Calculated properties

MnPd5P (space group P4/mmm) by PET-OMat-S (machine-learned potential) → Hill shear modulus 56.28 GPa, aggregate Young's modulus Y (VRH) 150.1 GPa, single-crystal elastic constant C11 208.5 GPa, single-crystal elastic constant C12 137.7 GPa, single-crystal elastic constant C13 107.7 GPa, single-crystal elastic constant C33 227.6 GPa
NbWB2 (space group Amm2) by DFT (r2SCAN) → Nb 4d projected DOS at the Fermi level (states/eV per Nb atom) 0.62, W 5d projected DOS at the Fermi level (states/eV per W atom) 0.59, B 2p projected DOS at the Fermi level (states/eV per B atom) 0.091
GdAlO3 (001) (Pnma) covered by HfSi2 (001) (Cmcm) by r²SCAN+rVV10 (remark: this method failed a lab check: work of separation) → work of interfacial separation 1.43 J/m²
CsCuO2 (space group Cmcm, orthorhombic), at 300 K by DFT (r2SCAN) → v_median of heat carriers along the axis of smallest κ 1.1 km/s, median lifetime of heat-carrying phonons along the direction of lowest thermal conductivity 11 ps
SrMg2PAs (space group P3m1, trigonal) by WC → effective mass of electrons 0.37 m₀
Pt2AuAl (space group P4/mmm, tetragonal) by DFT (r2SCAN) → product of resistivity and electron mean free path along the least favourable axis 13.2 ×10⁻¹⁶ Ω m²
SrRhPdGa2 (space group P4/nmm, tetragonal) by DFT (r2SCAN) → compression modulus 98 GPa
ZnBeSe2 (space group Cm, monoclinic) by DFT (r2SCAN) (remark: signs depend on the cell's orientation) → electro-optic coefficient r51 -0.49 pm/V, electro-optic coefficient r21 0.38 pm/V, electro-optic coefficient r62 0.36 pm/V, electro-optic coefficient r13 -0.33 pm/V